DFT results

Within DFT (PBEsol), AuSbSe [C2/m] is found to have a conventional cell volume (Z = 4) of 298.9 Å³. PuCu₂Si₂ [I4/mmm] was studied in MACE-MPA-0 (machine-learned potential), where its conventional cell volume (10 atoms) equals 160.6 Å³. Ca2MgAg [Cmmm] was studied in DFT (PBEsol), where its conventional cell volume (8 atoms) equals 216.3 Å³. Sr₃Ir₄Zn₄ [I4̄3m] was studied in r2SCAN meta-GGA, where its conventional cell volume equals 467.9 Å³, its number of formula units Z equals 2 and its volume per atom equals 21.27 Å³. Nb₃VRh₄ [I4/mmm] was studied in PET-OMat-S (machine-learned potential), where its conventional cell volume (16 atoms) equals 247.8 Å³ and its volume per atom equals 15.49 Å³. Within DFT (PBEsol), Co₃PdNi₂ [P6̄m2] is found to have a conventional cell volume of 67.64 Å³ and a number of atoms in the cell of 6. Within DFT (PBE), full-Heusler MgPd₂Sb is found to have a conventional cell volume of 281.1 Å³ and a number of atoms in the cell of 16. Within DFT (PBEsol), gamma-ZrH is found to have a conventional cell volume (Z = 2) of 50.84 Å³. Within r2SCAN meta-GGA, AlMo₄N₅ [Cm] is found to have a conventional cell volume of 1589 Å³ and a number of atoms in the cell of 160. Within r2SCAN+rVV10, ordered Ba₀.₅Sr₀.₅F₂ [P4/nmm] is found to have a conventional cell volume of 212.3 Å³ and a number of atoms in the cell of 12. Within r2SCAN meta-GGA, Cs₄Dy₃BiS₈ [R3̄m] is found to have a conventional cell volume (hexagonal axes) of 1414 Å³, a number of atoms in the cell of 48 and a volume per atom of 29.46 Å³. CaIrSn₃ [I4mm] was studied in r2SCAN+SOC, where its conventional cell volume (10 atoms) equals 251.4 Å³.